{"compound": "ordered Mg0.2Cd0.8S0.6Te0.4", "space_group": "Cm", "method": "GGA-PBEsol", "cell volume V (20 atoms) [Å³]": 557.9}
{"compound": "arsenic(V) oxide", "space_group": "Fdd2", "method": "DFT-LDA", "cell volume [Å³]": 785.8, "number of formula units Z": 8, "volume per atom [Å³]": 14.03}
{"compound": "Cu2B2S2TeSe", "space_group": "C2", "method": "r²SCAN", "unit cell volume (16 atoms) [Å³]": 263.9}
{"compound": "ordered Hf0.5Zr0.5Ta2AlC4", "space_group": "P1", "method": "N12", "unit cell volume (16 atoms) [Å³]": 172.0}